First-principles data

Crystal, Space group, Functional, Result
Co3Ni12Pt, "P4/mmm, no. 123", r2SCAN meta-GGA, Co 3d PDOS per atom integrated over occupied states 7.7; occupied Co 3d band center relative to the Fermi level -3.15 eV; Ni 3d PDOS per atom integrated over occupied states 8.8; occupied Ni 3d band center relative to the Fermi level -2.42 eV; Pt 5d PDOS per atom integrated over occupied states 9.1; occupied Pt 5d band center relative to the Fermi level -4.01 eV
CsSb(SO4)F2, "Pna21, no. 33", r2SCAN meta-GGA, Cs 5p PDOS per atom integrated over occupied states 6.0; occupied Cs 5p band center relative to the valence band maximum -5.41 eV; Sb 5s PDOS per atom integrated over occupied states 1.6; occupied Sb 5s band center relative to the valence band maximum -5.17 eV; Sb 5p PDOS per atom integrated over occupied states 1.3; occupied Sb 5p band center relative to the valence band maximum -3.77 eV
CoSb2F8, "C2/m, no. 12", r2SCAN+U+rVV10, Co 3d PDOS per atom integrated over occupied states 7.1; occupied Co 3d band center relative to the valence band maximum -2.29 eV; Sb 5s PDOS per atom integrated over occupied states 1.7; occupied Sb 5s band center relative to the valence band maximum -5.69 eV; Sb 5p PDOS per atom integrated over occupied states 1.2; occupied Sb 5p band center relative to the valence band maximum -4.21 eV
BaAg2In9, "P6/mmm, no. 191", r2SCAN meta-GGA, In 5p PDOS per atom integrated over occupied states 2.0; occupied In 5p band center relative to the Fermi level -3.27 eV
Sc2ZrGa3, "Cmmm, no. 65", r2SCAN meta-GGA, Ga 4p PDOS per atom integrated over occupied states 2.3; occupied Ga 4p band center relative to the Fermi level -2.95 eV
TiPdZn, "P63/mmc, no. 194", r2SCAN meta-GGA, Ti 3d PDOS per atom integrated over occupied states 3.0; occupied Ti 3d band center relative to the Fermi level -1.60 eV; Pd 4d PDOS per atom integrated over occupied states 9.4; occupied Pd 4d band center relative to the Fermi level -3.58 eV; Zn 3d PDOS per atom integrated over occupied states 9.9; occupied Zn 3d band center relative to the Fermi level -7.31 eV
Sr6Bi2AsN, P21/c, r2SCAN+rVV10, Bi 6s PDOS per atom integrated over occupied states 1.8; occupied Bi 6s band center relative to the valence band maximum -9.78 eV; Bi 6p PDOS per atom integrated over occupied states 4.9; occupied Bi 6p band center relative to the valence band maximum -1.23 eV; As 4s PDOS per atom integrated over occupied states 1.8; occupied As 4s band center relative to the valence band maximum -9.14 eV
Ti6CSb2, I4/mmm, r2SCAN meta-GGA, Sb 5p PDOS per atom integrated over occupied states 3.8; occupied Sb 5p band center relative to the Fermi level -4.25 eV